DFT results

Within DFT (r2SCAN), Sc4ZnS2 (#63) is found to have a DOS at the Fermi level of 0.73 per eV per atom.

Sr3AlV2O9 (#164) was studied in r²SCAN+U, where its DOS at the Fermi level equals 0.20 per eV per atom.

Ga3AsTe3 (Cm) was studied in r²SCAN+rVV10, where its DOS at the Fermi level equals 0.006 per eV per atom.

Ti2VZn (#123) was studied in DFT (r2SCAN), where its DOS at the Fermi level equals 0.58 per eV per atom.

Within DFT (r2SCAN), V3Mo3Al2 (R32) is found to have a DOS at the Fermi level of 0.66 per eV per atom.

Within DFT (r2SCAN), Sc3Au2Zn4 (C2/m) is found to have a DOS at the Fermi level of 0.47 per eV per atom.

Within DFT (r2SCAN), CaYCu2 (Fm-3m) is found to have a DOS at the Fermi level of 0.71 per eV per atom.

Nb6InGa (R-3) was studied in DFT (r2SCAN), where its DOS at the Fermi level equals 1.26 per eV per atom.

Within DFT (r2SCAN), ScTaNi4Al2 (P4/mmm) is found to have a DOS at the Fermi level of 0.63 per eV per atom.

Y4NiGa12 (#229) was studied in DFT (r2SCAN), where its DOS at the Fermi level equals 0.17 per eV per atom.

Within DFT (r2SCAN), Co3NiSi8 (#221) is found to have a DOS at the Fermi level of 0.26 per eV per atom.

La3PdIn12 (#123) was studied in DFT (r2SCAN), where its DOS at the Fermi level equals 0.47 per eV per atom.

Sc3In2 (#166) was studied in DFT (r2SCAN), where its DOS at the Fermi level equals 0.86 per eV per atom.

Within DFT (r2SCAN), TaNbNiPt (P4mm) is found to have a DOS at the Fermi level of 0.50 per eV per atom.

La12CuIn3 (#123) was studied in DFT (r2SCAN), where its DOS at the Fermi level equals 1.16 per eV per atom.

Within DFT (r2SCAN), ScZrPdAu (#25) is found to have a DOS at the Fermi level of 0.73 per eV per atom.

Within DFT (r2SCAN), AuBe5-type UPt5 is found to have a DOS at the Fermi level of 0.63 per eV per atom.

Within DFT (r2SCAN), CaMg8Ag4 (I4/mmm) is found to have a DOS at the Fermi level of 0.42 per eV per atom.

Within DFT (r2SCAN), Ta2VPt3 (#51) is found to have a DOS at the Fermi level of 0.50 per eV per atom.

LaAgSi2 (#63) was studied in DFT (r2SCAN), where its DOS at the Fermi level equals 0.26 per eV per atom.

Ba4GdMn3O12 (R-3m) was studied in r²SCAN+U, where its DOS at the Fermi level equals 0.48 per eV per atom.

Within DFT (r2SCAN), Mn2Pd8Ga (#71) is found to have a DOS at the Fermi level of 0.46 per eV per atom.

Within DFT (r2SCAN), Sc3NiGe3 (#12) is found to have a DOS at the Fermi level of 0.44 per eV per atom.

Within DFT (r2SCAN), Mg2Rh4AlSn (P4/mmm) is found to have a DOS at the Fermi level of 0.19 per eV per atom.

Within r²SCAN+U+rVV10, VTeF2 (#13) is found to have a DOS at the Fermi level of 0.20 per eV per atom.

SrAg6In4 (#174) was studied in DFT (r2SCAN), where its DOS at the Fermi level equals 0.40 per eV per atom.

BaIn4Ga2 (Cmmm) was studied in DFT (r2SCAN), where its DOS at the Fermi level equals 0.41 per eV per atom.

Ti4Ir3Zn (#69) was studied in DFT (r2SCAN), where its DOS at the Fermi level equals 0.81 per eV per atom.

TaNiS5 (#63) was studied in r²SCAN+rVV10, where its DOS at the Fermi level equals 0.21 per eV per atom.

Within r²SCAN+rVV10, Bi4SbS7 (#8) is found to have a DOS at the Fermi level of 0.31 per eV per atom.

MgPdAs (#216) was studied in DFT (r2SCAN), where its DOS at the Fermi level equals 0.46 per eV per atom.

Within DFT (r2SCAN), SrLaNi2As2 (#164) is found to have a DOS at the Fermi level of 0.30 per eV per atom.